Simulation summary

| Compound | Symmetry | Case | Method | Result |
|---|---|---|---|---|
| KAgAl₂S₄ | Pbca, #61 | - | r2SCAN+rVV10 | V/N 22.1 Å3/atom |
| AgGa₅Te₈ | P-42m, #111 | - | r2SCAN+rVV10 | V/N 30.8 Å3/atom |
| Sc₂SnSe₄ | C2/m, #12 | - | r2SCAN+rVV10 | Pugh ratio (K/G) 1.93; compressional wave velocity 4.23 km/s; shear wave velocity 2.34 km/s; mean acoustic wave velocity 2.61 km/s; Debye temperature 262 K; minimum lattice contribution to the thermal conductivity 0.56 W/(m K) |
| Cs₂AgAlAs₂ | Ibam, #72 | - | r2SCAN+rVV10 | Vzz at the Al nucleus 0.53 ×10²¹ V/m²; η of the EFG at Al 0.60; size of the Al NMR quadrupolar coupling CQ 1.87 MHz; highest Al NQR frequency 0.528 MHz; Vzz at the As nucleus -2.50 ×10²¹ V/m²; η of the EFG at As 0.27 |
| C15 NbCr₂ | Fd-3m, #227 | +2.4% uniaxial strain parallel to [110] | SCAN | calculated E_gap 0.00 eV |
| TaVO₄ | C2/m, #12 | at T = 600 K | r2SCAN+U | phonon frequency below which 50% of the heat is carried 68 cm^-1; phonon frequency below which 90% of the heat is carried 274 cm^-1 |
| CeCd₃As₃ | Cmcm, #63 | - | r2SCAN+rVV10 | energy above the convex hull 0.0 meV atom⁻¹; cohesive energy per atom 3.13 eV per atom; calculated density 6.50 g/cm³ |
| Ba₂YAuO₆ | Fm-3m, #225 | holes in the valence band | r2SCAN with spin–orbit coupling | thermoelectric power at 900 K and a carrier density of 1e+18 cm⁻³ 848 uV/K; thermoelectric power at 900 K and a carrier density of 1e+19 cm⁻³ 650 uV/K; thermoelectric power at 900 K and a carrier density of 1e+20 cm⁻³ 452 uV/K; thermoelectric power at 900 K and a carrier density of 1e+21 cm⁻³ 256 uV/K |